Simulation summary

crystal; symmetry; system; theory; remark; result
monoclinic SiSe2; No. 14; As on the Se site (As_Se), site 4e at 0.49 0.19 0.73; r²SCAN+rVV10 with HSE06 band edges; -; "ZPL position for hole capture by a center of charge -1 1.64 eV; Franck–Condon relaxation energy on hole trapping by the -1 charge state 0.27 eV; ⟨ħω⟩ (h⁺ capture, initial q = -1) 48 meV; classical barrier ΔE_b for non-radiative hole capture in the -1 charge state 1.70 eV; E_em (radiative h⁺ capture, initial charge -1) 1.37 eV; emission linewidth at 300 K for hole capture by the -1 charge state 0.32 eV"
CaCN2; R-3m; Ca vacancy; r²SCAN with HSE06 band edges; -; "0–0 transition energy for electron capture starting from charge state -1 3.36 eV; lattice relaxation energy for electron capture by the -1 charge state 0.78 eV; mean phonon energy ħω for electron capture at q = -1 68 meV; lower bound on the electron–phonon coupling strength (Huang–Rhys S) for electron capture at defect charge -1 11.5; classical barrier for nonradiative electron capture in the -1 charge state 2.15 eV; peak photon energy emitted if electron capture by the -1 charge state is radiative 2.58 eV"
α-TeO2; P41212; Sb on Te's site; HSE06 hybrid DFT; -; "0–0 transition energy for electron capture starting from charge state 0 3.11 eV; lattice relaxation energy for electron capture by the 0 charge state 1.03 eV; mean phonon energy ħω for electron capture at q = 0 69 meV; lower bound on the electron–phonon coupling strength (Huang–Rhys S) for electron capture at defect charge 0 15.0; classical barrier for nonradiative electron capture in the 0 charge state 1.05 eV; peak photon energy emitted if electron capture by the 0 charge state is radiative 2.08 eV"
A-type Y2O3; No. 164; Y self-interstitial (Y_i); r²SCAN with HSE06 band edges; -; "ZPL position for hole capture by a center of charge +2 4.32 eV; Franck–Condon relaxation energy on hole trapping by the +2 charge state 0.84 eV; E_em (radiative h⁺ capture, initial charge +2) 3.48 eV; emission linewidth at 300 K for hole capture by the +2 charge state 0.59 eV"
MgZn2O3; Imm2; O vacancy, site 4d at 0 0.17 0.75; r²SCAN with HSE06 band edges; further charges may be stable; "ZPL position for hole capture by a center of charge 0 1.71 eV; Franck–Condon relaxation energy on hole trapping by the 0 charge state 0.97 eV; ⟨ħω⟩ (h⁺ capture, initial q = 0) 31 meV; lower bound on the HR factor for hole capture at charge 0 31.0; classical barrier ΔE_b for non-radiative hole capture in the 0 charge state 0.14 eV; E_em (radiative h⁺ capture, initial charge 0) 0.74 eV"
orthorhombic SnSe; No. 62; Se vacancy (V_Se); r²SCAN+rVV10 with HSE06 band edges; further charges may be stable; "0–0 transition energy for electron capture starting from charge state +1 0.68 eV; lattice relaxation energy for electron capture by the +1 charge state 0.44 eV; mean phonon energy ħω for electron capture at q = +1 6 meV; lower bound on the electron–phonon coupling strength (Huang–Rhys S) for electron capture at defect charge +1 77.4; classical barrier for nonradiative electron capture in the +1 charge state 0.03 eV"
triclinic Ga3ZnON3; No. 1; Mn on the Zn site (Mn_Zn), site 1a at 0.49 0.5 0.5; r²SCAN with HSE06 band edges; -; "ZPL position for hole capture by a center of charge 0 1.38 eV; Franck–Condon relaxation energy on hole trapping by the 0 charge state 0.53 eV; ⟨ħω⟩ (h⁺ capture, initial q = 0) 61 meV; lower bound on the HR factor for hole capture at charge 0 8.6; classical barrier ΔE_b for non-radiative hole capture in the 0 charge state 0.35 eV; E_em (radiative h⁺ capture, initial charge 0) 0.85 eV"
Ag2Cd3P10; R3m; S on P's site, site 9b at 0.18 0.82 0.24; r²SCAN with HSE06 band edges; -; "ZPL position for hole capture by a center of charge 0 1.21 eV; ⟨ħω⟩ (h⁺ capture, initial q = 0) 22 meV"
monoclinic TaGaSrO5; No. 15; La on the Sr site (La_Sr); r²SCAN with HSE06 band edges; further charges may be stable; "ZPL position for hole capture by a center of charge 0 4.80 eV; Franck–Condon relaxation energy on hole trapping by the 0 charge state 0.78 eV; ⟨ħω⟩ (h⁺ capture, initial q = 0) 86 meV; lower bound on the HR factor for hole capture at charge 0 9.0; classical barrier ΔE_b for non-radiative hole capture in the 0 charge state 5.19 eV; E_em (radiative h⁺ capture, initial charge 0) 4.02 eV"
Zn2Si2SbAs3; C2; Sb vacancy; r²SCAN with HSE06 band edges; further charges may be stable; "0–0 transition energy for electron capture starting from charge state 0 1.01 eV; lattice relaxation energy for electron capture by the 0 charge state 0.48 eV; peak photon energy emitted if electron capture by the 0 charge state is radiative 0.53 eV; emission bandwidth at 300 K for electron capture by a center of charge 0 0.38 eV"
monoclinic Ir3Ta2MgSb3; No. 9; O on the Sb site (O_Sb), site 4a at 0.27 0.42 0.75; r²SCAN with HSE06 band edges; further charges may be stable; "ZPL position for hole capture by a center of charge -2 0.95 eV; Franck–Condon relaxation energy on hole trapping by the -2 charge state 0.08 eV; E_em (radiative h⁺ capture, initial charge -2) 0.87 eV; emission linewidth at 300 K for hole capture by the -2 charge state 0.15 eV"
gamma-Ca2GeO4; -; Al on the Ge site (Al_Ge); r²SCAN with HSE06 band edges; -; "0–0 transition energy for electron capture starting from charge state 0 3.42 eV; lattice relaxation energy for electron capture by the 0 charge state 1.25 eV; mean phonon energy ħω for electron capture at q = 0 58 meV; lower bound on the electron–phonon coupling strength (Huang–Rhys S) for electron capture at defect charge 0 21.4; classical barrier for nonradiative electron capture in the 0 charge state 0.95 eV; peak photon energy emitted if electron capture by the 0 charge state is radiative 2.17 eV"
monoclinic Te2O5; No. 4; H in an interstitial position (H_i); r²SCAN with HSE06 band edges; -; "ZPL position for hole capture by a center of charge -1 1.82 eV; Franck–Condon relaxation energy on hole trapping by the -1 charge state 1.09 eV; ⟨ħω⟩ (h⁺ capture, initial q = -1) 54 meV; classical barrier ΔE_b for non-radiative hole capture in the -1 charge state 0.12 eV; E_em (radiative h⁺ capture, initial charge -1) 0.73 eV; emission linewidth at 300 K for hole capture by the -1 charge state 0.65 eV"
monoclinic BiYSe3; No. 11; antisite Se on the Bi sublattice (Se_Bi); r²SCAN+rVV10 with HSE06 band edges; -; "0–0 transition energy for electron capture starting from charge state 0 0.98 eV; lattice relaxation energy for electron capture by the 0 charge state 0.39 eV; mean phonon energy ħω for electron capture at q = 0 18 meV; lower bound on the electron–phonon coupling strength (Huang–Rhys S) for electron capture at defect charge 0 21.9; classical barrier for nonradiative electron capture in the 0 charge state 0.21 eV; peak photon energy emitted if electron capture by the 0 charge state is radiative 0.58 eV"
orthorhombic ZnCu2SiSe4; No. 31; P on the Si site (P_Si); r²SCAN with HSE06 band edges; -; "ZPL position for hole capture by a center of charge 0 0.85 eV; Franck–Condon relaxation energy on hole trapping by the 0 charge state 0.24 eV; ⟨ħω⟩ (h⁺ capture, initial q = 0) 21 meV; lower bound on the HR factor for hole capture at charge 0 11.7; classical barrier ΔE_b for non-radiative hole capture in the 0 charge state 0.38 eV; E_em (radiative h⁺ capture, initial charge 0) 0.61 eV"
KTP-type KGeO5P; -; vanadium on the Ge site, site 4a at 0.13 0.5 0.56; r²SCAN with HSE06 band edges; further charges may be stable; "0–0 transition energy for electron capture starting from charge state +1 3.30 eV; lattice relaxation energy for electron capture by the +1 charge state 0.97 eV; mean phonon energy ħω for electron capture at q = +1 98 meV; lower bound on the electron–phonon coupling strength (Huang–Rhys S) for electron capture at defect charge +1 9.9; classical barrier for nonradiative electron capture in the +1 charge state 1.40 eV; peak photon energy emitted if electron capture by the +1 charge state is radiative 2.33 eV"